{"compound": "L10 titanium aluminide", "method": "EAM (force field)", "unit cell volume [Å³]": 34.78, "number of atoms in the cell": 2}
{"compound": "GeC", "space_group": "Imm2", "method": "DFT (PBEsol)", "cell volume [Å³]": 145.0, "number of atoms in the cell": 12, "volume per atom [Å³]": 12.08}
{"compound": "NiMoO₃F", "space_group": "No. 9", "method": "r²SCAN+U", "cell volume V [Å³]": 265.4, "number of atoms in the cell": 24}
{"compound": "Sr₂ZrTiN₄", "space_group": "No. 99", "method": "DFT (r2SCAN)", "unit cell volume (8 atoms) [Å³]": 126.2}